{"formula": "Y₁₄ScMg", "sg": "Amm2, orthorhombic", "xc": "r2SCAN", "nearest-neighbour Y–Mg distance [Å]": 3.27, "closest Y–Y contact distance [Å]": 3.43, "nearest-neighbour Y–Sc distance [Å]": 3.47}